First-principles data

We ran r2SCAN on ZrNiGa (space group #189) and found that its Zr 4d PDOS at EF (states/eV/Zr atom) is 0.40, its Ni 3d PDOS at EF (states/eV/Ni atom) is 0.24, its Ga 4s PDOS at EF (states/eV/Ga atom) is 0.011 and its Ga 4p PDOS at EF (states/eV/Ga atom) is 0.12. We ran r2SCAN on Ca2C3 (space group #58) and found that its electron effective mass is 0.71 m0. When WMo10 (space group #12) is calculated with EAM (force field), the K0 is 273 GPa. We ran r²SCAN+rVV10 on TeI4 (space group #2) and found that its number of 5s electrons per tellurium atom in filled states is 2.0, its occupied Te 5s band center relative to the valence band maximum is -11.54 eV, its number of 5p electrons per tellurium atom in filled states is 3.3, its number of 5p electrons per iodine atom in filled states is 5.2 and its occupied I 5p band center relative to the valence band maximum is -1.40 eV. We ran r²SCAN+U on MgV5O10 (space group P1) and found that its Curie temperature (Tc) is 126 K, its magnetic transition temperature (MFA) is 237 K, its TCW is 197 K, its magnon bandwidth is 174 meV, its spin wave stiffness D is 101 meV Å² and its exchange stiffness is 1.6 pJ/m. We ran r²SCAN+rVV10 on AgIn3P2Te2 (space group #115) (temp. 300 K) and found that its phonon frequency at which cumulative κ_lat reaches 50% of the total is 48 cm^-1 and its phonon frequency at which cumulative κ_lat reaches 90% of the total is 94 cm^-1. When V2Te9 (space group #15) is calculated with r²SCAN+rVV10, the electron effective mass is 0.69 m0. When Ba5Ga2As (space group #140) is calculated with r2SCAN, the μ0M is 0.086 T and the spin polarisation at the Fermi level is 17 %. When I-43d Y2C3(110) on Pm-3m RuAl(110) is calculated with r²SCAN+rVV10, the interfacial work of separation is 2.80 J/m^2, the closest atomic contact across the interface is 1.90 Å and the work function difference (Y2C3 minus RuAl) is -1.84 eV. We ran r2SCAN on La12Y6Sc (space group #148) and found that its cohesive energy (E_coh) is 3.96 eV/atom and its ρ_calc is 5.50 g/cm3. When LaNb2Ru3 (space group #123) (ε_biax = +2.4% in the (100) plane) is calculated with r2SCAN, the lattice parameter c is 11.02 Å, the ρ_calc is 9.328 g/cm3, the ⟨dNN⟩ is 2.744 Å, the smallest first-neighbour distance of ruthenium is 2.629 Å, the largest Ru–ligand distance in the first coordination shell is 3.244 Å and the relative change in the (100) interplanar spacing is -1.234 %. We ran mTASK on Fe2BP3O12 (space group #176) (lattice parameters and atomic positions from r2SCAN+U) and found that its calculated Eg (direct) is 3.49 eV. We ran r2SCAN on FeRh2Pd (space group #166) and found that its Fe 3d PDOS at EF (states/eV/Fe atom) is 0.69, its Rh 4d PDOS at EF (states/eV/Rh atom) is 1.41 and its Pd 4d PDOS at EF (states/eV/Pd atom) is 1.38. When the (001) surface of GdGa (space group Cmcm) (ending in GdGa over GdGa) is calculated with r2SCAN, the electron work function is 3.4 eV. When interstitial H in CaGaO(BO3) (space group Ccc2) is calculated with HSE06, the E(−/+) - E_VBM is 4.49 eV and the E_CBM - E(−/+) is 1.36 eV. We ran PBEsol on ordered Sr1.5Ca0.5Mg (space group #123) (remark: doubtful) and found that its unscreened plasma frequency along c is 2.523 eV. We ran r²SCAN+U+rVV10 on VI2·2H2O (space group #2) and found that its electron effective mass along [100] is 0.83 m0, its electron effective mass me* at 16° to [011] is 8.4 m0 and its electron effective mass me* at 16° to [01−1] is 42 m0. When interstitial H in PdGeO4 (space group C2/m) is calculated with r²SCAN+rVV10 with HSE06 band edges (remark: further charges may be stable), the E(0/+) - E_VBM is 2.15 eV and the E_CBM - E(0/+) is 0.96 eV. We ran r²SCAN+rVV10 on HfZr2Bi3 (space group Cmcm) and found that its Fermi-level DOS including spin-orbit effects is 0.56 per eV per atom. We ran r²SCAN with HSE06 band edges on a ZrCu5/AlGaN2 (0001) Schottky contact (remark: this method failed its lab check) and found that its Schottky barrier height for electrons is 1.56 eV and its Schottky barrier height for holes is 2.63 eV. We ran r2SCAN on Zr3TaC4 (space group #221) and found that its calculated band gap including spin-orbit coupling is 0.00 eV. When CaGa (space group #63) is calculated with r2SCAN, the width of the hyperbolic region is 0.70 eV and the average interband ε₂ between 800 and 2500 nm is 16. We ran r²SCAN+rVV10 on ordered RbCaAs0.5P0.5 (space group #99) and found that its energy above the convex hull is 1 meV/atom, its cohesive energy (E_coh) is 3.12 eV/atom and its ρ_calc is 2.96 g/cm3. We ran PBEsol on ordered Mg0.25Cd0.25Zn0.5O (space group #65) and found that its lattice parameter along the a axis is 6.221 Å, its length of lattice vector b is 8.745 Å, its lattice parameter c is 3.084 Å, its ρ_calc is 6.561 g/cm3, its ⟨dNN⟩ is 2.140 Å and its smallest first-neighbour distance of magnesium is 2.092 Å. We ran r2SCAN on NdCu4Ag (space group F-43m) and found that its unscreened plasma energy of the conduction electrons is 3.23 eV, its lowest bulk plasmon energy is 10.18 eV, its Q_LSP (−ε′/ε″) at 633 nm is 0.20, its percentage of solar radiation absorbed by an opaque slab is 38 %, its visible transmittance T_vis at a film thickness of 10 nm is 25 % and its average interband ε₂ between 800 and 2500 nm is 41. We ran r²SCAN+rVV10 on Cu (111) grown on CdTe (110) and found that its closest atomic contact across the interface is 2.57 Å and its potential step due to the interface dipole is 0.536 eV. When Tl4Pm3YS8 (space group #166) is calculated with HSE06 (remark: 4f levels left out), the calculated Eg is 2.1 eV. We ran HSE06 on U2SbO2 (space group #139) and found that its calculated Eg is 0.0 eV. When Y3AgGa2 (space group #164) is calculated with r2SCAN (remark: metallic, and in good metals electrons carry most of the heat), the Pugh's ratio B/G is 2.23, the longitudinal sound velocity vL is 4.33 km/s, the transverse wave speed cT is 2.29 km/s, the average speed of sound is 2.56 km/s, the Debye temperature (ΘD) is 267 K and the theoretical minimum κL is 0.61 W m-1 K-1. We ran r²SCAN+rVV10 on In2Te2Se (space group #9) (temp. 600 K) and found that its phonon frequency at which cumulative κ_lat reaches 50% of the total is 22 cm^-1 and its phonon frequency at which cumulative κ_lat reaches 90% of the total is 42 cm^-1. When Fr2Tl3F5 (space group #12) is calculated with r2SCAN, the mean atomic volume is 25 Å3/atom. We ran r2SCAN on Au6In5 (space group #65) and found that its CIELAB lightness is 91, its a* is 2, its CIELAB b* is 2 and its CIELAB chroma C* is 2.